Computed values

Formula & Space group & Functional & Result \\
\hline
ordered Sn$_{0.125}$Si$_{0.875}$C & No. 156 & PBEsol & cell volume 175.8 Å³; number of atoms in the cell 16; volume per atom 10.99 Å³ \\
SnSiO4 & Cmmm & r2SCAN & unit-cell volume 118.2 Å³; number of atoms in the cell 12 \\